Calculated properties

With r2SCAN meta-GGA, we obtain for lutetium orthoniobate (LuNbO4) (I41/amd, no. 141) a cell volume V (24 atoms) of 336.5 Å³.
With r2SCAN+rVV10, we obtain for hafnium silicon selenide (HfSiSe) (P4/nmm, no. 129) a volume of the unit cell (6 atoms) of 108.5 Å³ and a volume per atom of 18.09 Å³.
Calculations on PdRh3Y4 (P4/mmm, no. 123) with DFT-LDA yield a unit cell volume (Z = 1) of 153.2 Å³.
With r2SCAN meta-GGA, we obtain for Ag3Sc (Pm-3m, no. 221) a unit-cell volume (Z = 1) of 74.32 Å³.
Calculations on antiperovskite CdCNi3 (Pm-3m, no. 221) with DFT (PBEsol) yield a unit-cell volume of 55.36 Å³ and a number of atoms in the cell of 5.
With DFT (PBE), we obtain for beryllium silicon nitride (BeSiN2) (P3m1, no. 156) a unit cell volume (4 atoms) of 34.25 Å³ and a volume per atom of 8.561 Å³.
Calculations on Al2Zn2Ti2Hf (P2/m, no. 10) with SevenNet-0 (machine-learned potential) yield a cell volume V of 116.0 Å³ and a number of atoms in the cell of 7.
With r2SCAN meta-GGA, we obtain for Tl2AgGa3Al4S12 (P21) a unit cell volume of 1034 Å³ and a number of formula units Z of 2.
Calculations on RhTiAs (F-43m, no. 216) with DFT (PBEsol) yield a unit cell volume of 197.6 Å³, a number of atoms in the cell of 12 and a volume per atom of 16.47 Å³.
With DFT-LDA, we obtain for WTaS2Se2 (P3m1, no. 156) a unit-cell volume of 112.2 Å³, a number of formula units Z of 1 and a volume per atom of 18.70 Å³.
With r2SCAN meta-GGA, we obtain for MnK2FCl4 (P4/mmm, no. 123) a unit-cell volume (Z = 1) of 201.3 Å³.
Calculations on calcium carbonate (CaCO3) (R32, no. 155) with DFT (PBEsol) yield a conventional cell volume (hexagonal axes) of 185.3 Å³ and a number of atoms in the cell of 15.
With r2SCAN meta-GGA, we obtain for Au9AgPd2 (P4/mmm, no. 123) a cell volume V (12 atoms) of 204.2 Å³.
With r2SCAN meta-GGA, we obtain for Hg3S2F2 (I213, no. 199) a cell volume of 548.0 Å³ and a number of atoms in the cell of 28.
Calculations on dizinc stannate (Zn2SnO4) (Imma, no. 74) with r2SCAN+D3(BJ) yield a unit cell volume of 646.5 Å³ and a number of formula units Z of 8.
Calculations on CuGe2O5 (Pnma, no. 62) with HSE06 hybrid DFT yield a unit-cell volume of 432.3 Å³ and a number of formula units Z of 4.